First-principles data

Within r2SCAN, Au12In3Sn [No. 25] is found to have a formation energy relative to the convex hull of 17 meV/atom, an atomisation energy per atom of 3.33 eV atom⁻¹, an electronic density of states at the Fermi level N(EF) of 0.29 per eV per atom, a bare electronic specific heat coefficient γ of 10.9 mJ/(mol K²), a crystallographic density Dx of 15.81 g/cm3 and a formation energy with SOC of -0.104 eV atom⁻¹. Sr2FeGeN [No. 11] was studied in r2SCAN, where its formation energy relative to the convex hull equals 73 meV/atom, its atomisation energy per atom equals 3.98 eV atom⁻¹, its electronic density of states at the Fermi level N(EF) equals 0.17 per eV per atom, its bare electronic specific heat coefficient γ equals 2.05 mJ/(mol K²) and its crystallographic density Dx equals 4.58 g/cm3. Y12Pd6Al [No. 204] was studied in r2SCAN, where its formation energy relative to the convex hull equals 25 meV/atom, its atomisation energy per atom equals 4.71 eV atom⁻¹, its electronic density of states at the Fermi level N(EF) equals 0.78 per eV per atom, its bare electronic specific heat coefficient γ equals 34.8 mJ/(mol K²) and its crystallographic density Dx equals 5.85 g/cm3. Within PBEsol+DMFT at 600 K with a fixed double counting, Y3Fe2Si3 [No. 63] is found to have a magnetic-ion PDOS normalized to the total DOS at the poorer DMFT gap edge (0 when the gap is absent or determined by a wide band) of 0.00 % and an electronic heat capacity coefficient by DMFT of 16.32 mJ/(mol K²). MgHfRuIr [No. 216] was studied in r2SCAN, where its formation energy relative to the convex hull equals 28 meV/atom, its atomisation energy per atom equals 6.05 eV atom⁻¹, its electronic density of states at the Fermi level N(EF) equals 0.57 per eV per atom, its bare electronic specific heat coefficient γ equals 5.40 mJ/(mol K²), its crystallographic density Dx equals 12.97 g/cm3 and its formation energy with SOC equals -0.671 eV atom⁻¹. TiCu5In2 [No. 123] was studied in r2SCAN, where its formation energy relative to the convex hull equals 57 meV/atom, its atomisation energy per atom equals 3.66 eV atom⁻¹, its electronic density of states at the Fermi level N(EF) equals 0.33 per eV per atom, its bare electronic specific heat coefficient γ equals 6.16 mJ/(mol K²) and its crystallographic density Dx equals 8.52 g/cm3. La3Rh2Ga3 [C2/m] was studied in r2SCAN, where its formation energy relative to the convex hull equals 48 meV/atom, its atomisation energy per atom equals 4.70 eV atom⁻¹, its electronic density of states at the Fermi level N(EF) equals 0.47 per eV per atom, its bare electronic specific heat coefficient γ equals 8.88 mJ/(mol K²) and its crystallographic density Dx equals 7.31 g/cm3. Within r²SCAN+rVV10, YCu2Sb2O4Se2 [No. 139] is found to have a formation energy relative to the convex hull of 10 meV/atom, an atomisation energy per atom of 4.75 eV atom⁻¹, an electronic density of states at the Fermi level N(EF) of 0.18 per eV per atom, a bare electronic specific heat coefficient γ of 4.7 mJ/(mol K²), a crystallographic density Dx of 6.54 g/cm3 and a formation energy with SOC of -1.558 eV atom⁻¹.